Simulation summary

Compound; Symmetry; Theory; Result
Pb2GeSiO6; P-1, triclinic; r2SCAN meta-GGA; volume of the conventional unit cell (20 atoms) 289.6 Å³
AgTaWMo; Pmmm, orthorhombic; PET-MAD-S 1.6 (machine-learned potential); "volume of the unit cell 65.70 Å³; number of formula units Z 1"